Ga1 Sb3 Sr3 in P21/c, No. 14 / r2SCAN+rVV10 / bulk modulus B0 39 GPa; vs measured: bulk modulus = 39.4 GPa (speed of sound)
MnPdPt in Pm / r2SCAN / bulk modulus B0 178 GPa
Au2 Ge2 La1 Sr1 in Imm2, No. 44 / r2SCAN / bulk modulus B0 71 GPa
Au3 Bi1 H3 La3 P1 Sb1 in R3, No. 146 / HSEsol / bulk modulus B0 83 GPa
Mo3 Np2 Si4 in P21/c, No. 14 / r2SCAN / bulk modulus B0 157 GPa
Cu1 N1 Sc2 in P4/mmm, No. 123 / r2SCAN / bulk modulus B0 138 GPa
Mo1 Nb1 Rh6 in P-6m2, No. 187 / r2SCAN / bulk modulus B0 285 GPa
PuCmFe4 in F-43m, No. 216 / r2SCAN / bulk modulus B0 99 GPa